First-principles data

Within PET-OMat-S (machine-learned potential), calcite-type ScBO3 is found to have a unit cell volume (hexagonal axes) of 308.3 Å³ and a number of atoms in the cell of 30.
Within r2SCAN+rVV10, Cd2MgS2Te (I-4m2) is found to have a unit cell volume (Z = 2) of 323.4 Å³.
Within MACE-MPA-0+D3(BJ) (machine-learned potential), rhombohedral Al1 Hf2 Na1 O6 (R3) is found to have a unit cell volume (hexagonal axes, Z = 3) of 344.3 Å³.
cubic C1 Co2 Mo3 (P4132) was studied in PBE, where its unit cell volume equals 299.0 Å³ and its number of formula units Z equals 4.
hexagonal Co4 Ni1 Pt1 (P6/mmm) was studied in r2SCAN+rVV10, where its unit cell volume equals 69.91 Å³ and its number of formula units Z equals 1.
BaCuGaSn2 (I4mm) was studied in PET-OMat-S (machine-learned potential), where its unit cell volume (10 atoms) equals 254.3 Å³ and its volume per atom equals 25.43 Å³.
Within PBEsol, hexagonal Au3 Cu2 Sr1 (P6/mmm) is found to have a unit cell volume (Z = 1) of 111.4 Å³.
monoclinic Be1 P2 (P21/c) was studied in PBEsol, where its unit cell volume equals 383.1 Å³ and its number of atoms in the cell equals 24.
trigonal Ge1 Sb2 Sc2 Se7 (P-3m1) was studied in vdW-DF-C09, where its unit cell volume (Z = 1) equals 301.0 Å³.
orthorhombic Ba3 Cl1 O10 P3 (Pca21) was studied in HSE06, where its unit cell volume (68 atoms) equals 1149 Å³.
Within PBEsol, trigonal S1 Se1 Te2 Zn4 (P3m1) is found to have a unit cell volume of 194.1 Å³, a number of formula units Z of 1 and a volume per atom of 24.27 Å³.
orthorhombic As3 In4 N1 (Pmm2) was studied in optB88-vdW, where its unit cell volume equals 207.1 Å³ and its number of formula units Z equals 1.
Within PET-OMAD-S (machine-learned potential), Pt5Al (C2/m) is found to have a unit cell volume (12 atoms) of 177.2 Å³.
Ti2PtPdCu2Al2 (P-4m2) was studied in SCAN, where its unit cell volume equals 111.8 Å³, its number of formula units Z equals 1 and its volume per atom equals 13.97 Å³.
CsSc5Al2Hf2N10 (P-3m1) was studied in r2SCAN+rVV10, where its unit cell volume (Z = 1) equals 246.4 Å³.
KVO3 (Pbcm) was studied in r2SCAN, where its unit cell volume equals 313.2 Å³, its number of atoms in the cell equals 20 and its volume per atom equals 15.66 Å³.
Föppl-structure LiO was studied in PBEsol, where its unit cell volume (8 atoms) equals 63.93 Å³.
orthorhombic Sb1 Ti3 (Cmcm) was studied in PET-OMat-S (machine-learned potential), where its unit cell volume equals 285.2 Å³, its number of atoms in the cell equals 16 and its volume per atom equals 17.82 Å³.
Within PET-OMAD-S (machine-learned potential), rhombohedral As1 K1 Li1 Tl1 (R3m) is found to have a unit cell volume (hexagonal axes, 12 atoms) of 328.9 Å³.
SrScIr2Ga2 (P-3m1) was studied in r2SCAN, where its unit cell volume equals 122.0 Å³ and its number of formula units Z equals 1.
cubic Fe1 Ga1 Ir1 Ti1 (F-43m) was studied in r2SCAN, where its unit cell volume (Z = 4) equals 211.3 Å³.
Within r2SCAN, orthorhombic Au6 Ba1 Pd2 Sr7 (Fmm2) is found to have a unit cell volume of 1887 Å³ and a number of atoms in the cell of 64.
Within r2SCAN, monoclinic Ir1 La2 Zn1 (P21/m) is found to have a unit cell volume of 204.5 Å³, a number of atoms in the cell of 8 and a volume per atom of 25.56 Å³.
Within SevenNet-0 (machine-learned potential), orthorhombic Au1 O6 Sc1 Ti2 (Pmm2) is found to have a unit cell volume of 126.9 Å³ and a number of formula units Z of 1.
tetragonal Al1 Ga1 Ge6 Ni8 Y4 (I-42m) was studied in HSE06, where its unit cell volume (40 atoms) equals 630.4 Å³ and its volume per atom equals 15.76 Å³.
rhombohedral Al3 B4 N1 P6 (R3m) was studied in r2SCAN, where its unit cell volume (hexagonal axes) equals 584.5 Å³ and its number of atoms in the cell equals 42.
Within BEEF-vdW, orthorhombic Ag2 Fe1 S4 Sn1 (Fmm2) is found to have a unit cell volume (32 atoms) of 762.5 Å³.
Within r2SCAN+rVV10, Cu2GeTe2S (Cc) is found to have a unit cell volume (24 atoms) of 562.1 Å³ and a volume per atom of 23.42 Å³.
monoclinic Bi1 Li1 O3 (C2/m) was studied in MACE-MPA-0 (machine-learned potential), where its unit cell volume (20 atoms) equals 283.0 Å³.
tetragonal Pb1 S4 Si1 (I-4) was studied in r2SCAN, where its unit cell volume equals 318.1 Å³ and its number of formula units Z equals 2.
CsRbPb2Br6 (P4/mmm) was studied in SevenNet-0 (machine-learned potential), where its unit cell volume (20 atoms) equals 861.5 Å³.
Within r2SCAN+rVV10, rhombohedral S2 Ti1 (R-3m) is found to have a unit cell volume (hexagonal axes, 9 atoms) of 190.4 Å³.